## HfCuZn (P-6m2)
r2SCAN meta-GGA results
bulk modulus: 125 GPa

## Mn6ZnGeN2 (P4/mmm)
MACE-MPA-0 (machine-learned potential) results
bulk modulus: 126 GPa

## EuAl$_2$Si$_2$ (P-3m1)
r2SCAN meta-GGA results
bulk modulus: 65 GPa

## Ca$_2$MgMoO$_6$ (P2$_1$/c)
r2SCAN meta-GGA results
bulk modulus: 149 GPa